DFT results

In2Ga2P3As (space group Cmm2) | r2SCAN+rVV10 | cell volume 372.5 Å³ | number of formula units Z 2
low-temperature phase MnBi | optB88-vdW | cell volume 91.44 Å³ | number of formula units Z 2
Nb2Ti3Mo4 (space group P-3m1) | DFT (r2SCAN) | cell volume (9 atoms) 147.1 Å³
Sr2BN2Br (space group R-3m) | BEEF-vdW | cell volume (hexagonal axes, 18 atoms) 407.4 Å³ | volume per atom 22.63 Å³
WVO4 (space group Cmmm) | CHGNet 0.3.0 (machine-learned potential) (remark: doubtful: it relaxed to a cell whose proportions differ from the given one's by over 8%) | cell volume (Z = 2) 137.6 Å³
RaAtBr (space group Pnma) | r2SCAN+rVV10 | cell volume 490.6 Å³ | number of atoms in the cell 12
TaNi3 (space group Pm-3n) | r2SCAN-L | cell volume 99.73 Å³ | number of atoms in the cell 8
NaSnF3 (space group Pnma) | DFT (r2SCAN) | cell volume (20 atoms) 310.4 Å³
Cu2CoMnS4 (space group I-42m) | DFT (r2SCAN) | cell volume 288.0 Å³ | number of atoms in the cell 16
Cd2ZnTe3 (space group Cmc21) | DFT (PBE) | cell volume (Z = 4) 824.4 Å³
AsAl3N4 (space group P-43m) | LAK | cell volume 94.68 Å³ | number of atoms in the cell 8
LiNiO2 (space group C2/m) | r2SCAN+U | cell volume 66.96 Å³ | number of atoms in the cell 8
CdMnTe2 (space group Pmm2) | MACE-MPA-0 (machine-learned potential) (remark: not the ground state) | cell volume 418.2 Å³ | number of formula units Z 3
ZnTiF6 (space group R-3) | DFT (r2SCAN) | cell volume (hexagonal axes) 309.6 Å³ | number of formula units Z 3 | volume per atom 12.90 Å³
GaBS3 (space group P61) | HSEsol | cell volume 509.1 Å³ | number of atoms in the cell 30 | volume per atom 16.97 Å³
CsAuTeSe2 (space group C2/c) | DFT (PBEsol) | cell volume (Z = 4) 636.7 Å³ | volume per atom 31.84 Å³